DFT results

According to DFT-HSE06, Ge<sub>2</sub>Ta<sub>3</sub>Zr (Fmm2, No. 42) has a cell volume V of 416.8 Å³, a number of atoms in the cell of 24 and a volume per atom of 17.37 Å³.

At the DFT-PBE level, MoNbO<sub>4</sub> (P2<sub>1</sub>/c, No. 14) shows a volume of the unit cell (12 atoms) of 130.3 Å³.

According to DFT-PBE, delta-AuSn (P6<sub>3</sub>/mmc, No. 194) has a volume of the unit cell (4 atoms) of 96.94 Å³ and a volume per atom of 24.23 Å³.

According to DFT-r2SCAN, AlB<sub>6</sub>NbTi (P-6m2, No. 187) has a volume of the unit cell of 78.03 Å³ and a number of atoms in the cell of 9.

According to rMS-RPBEl, BaMg<sub>2</sub>S<sub>3</sub> (Immm, No. 71) has a unit cell volume of 285.9 Å³, a number of atoms in the cell of 12 and a volume per atom of 23.82 Å³.

At the BEEF-vdW level, Zn2TiGeO6 (R3) shows a unit cell volume (hexagonal axes) of 310.6 Å³, a number of formula units Z of 3 and a volume per atom of 10.35 Å³.

According to r2SCAN+rVV10, Sc5Sb3 (Pnma) has a volume of the unit cell of 737.6 Å³ and a number of atoms in the cell of 32.

At the DFT-r2SCAN level, LiNbRhTl (F-43m, No. 216) shows a cell volume V of 256.9 Å³ and a number of formula units Z of 4.

According to r2SCAN+rVV10, Na3LaSc2Te6 (C2/m) has a cell volume V of 729.1 Å³ and a number of atoms in the cell of 24.

At the DFT-r2SCAN level, Cr<sub>2</sub>MgSe<sub>8</sub>V<sub>2</sub> (Imm2, No. 44) shows a unit cell volume of 566.8 Å³ and a number of formula units Z of 2.

According to r2SCAN+SOC, Ge<sub>3</sub>Rh<sub>5</sub> (Cmmm, No. 65) has a volume of the unit cell of 223.2 Å³ and a number of formula units Z of 2.

At the DFT (LDA) level, Sc2NiBi (Amm2) shows a cell volume (Z = 2) of 157.9 Å³.

According to r2SCAN+rVV10, Ac<sub>5</sub>SbSe<sub>4</sub> (R-3m, No. 166) has a unit cell volume (hexagonal axes, 30 atoms) of 977.4 Å³.

At the PET-OMAD-S (machine-learned potential) level, WMoPd4 (P4/mmm) shows a cell volume V of 88.53 Å³ and a number of formula units Z of 1.

According to DFT-r2SCAN, AlLa<sub>2</sub>Ru<sub>2</sub> (Immm, No. 71) has a volume of the conventional unit cell of 219.2 Å³, a number of formula units Z of 2 and a volume per atom of 21.92 Å³.

At the r2SCAN+rVV10 level, Li<sub>4</sub>P<sub>2</sub>Sr (R-3m, No. 166) shows a cell volume V (hexagonal axes, 21 atoms) of 370.6 Å³ and a volume per atom of 17.65 Å³.

At the DFT-PBE level, AlBiZn<sub>6</sub> (R-3m, No. 166) shows a unit cell volume (hexagonal axes, 24 atoms) of 445.7 Å³ and a volume per atom of 18.57 Å³.

According to SevenNet-l3i5 (machine-learned potential), rock-salt CrN (remark: not the ground state) has a volume of the unit cell of 71.85 Å³ and a number of atoms in the cell of 8.

At the DFT-PBEsol level, InN<sub>3</sub>Y<sub>2</sub> (C2/m, No. 12) shows a volume of the unit cell of 329.7 Å³ and a number of formula units Z of 4.

At the PET-OMat-S (machine-learned potential) level, Ni<sub>2</sub>Pt<sub>7</sub> (P-31m, No. 162) shows a cell volume of 132.4 Å³ and a number of atoms in the cell of 9.

According to DFT-r2SCAN, VCr2Mn3 (P4/mmm) has a unit cell volume (6 atoms) of 66.84 Å³.

At the optB86b-vdW level, ErPt3 (Pm-3m) shows a unit-cell volume (Z = 1) of 67.40 Å³.

At the DFT-HSE06 level, GeO<sub>6</sub>PbSe (P312, No. 149) shows a volume of the conventional unit cell (Z = 1) of 115.2 Å³.

According to DFT (LDA), Li<sub>4</sub>S<sub>3</sub>Se<sub>3</sub>Si<sub>2</sub> (P1, No. 1) has a conventional cell volume of 241.5 Å³, a number of formula units Z of 1 and a volume per atom of 20.13 Å³.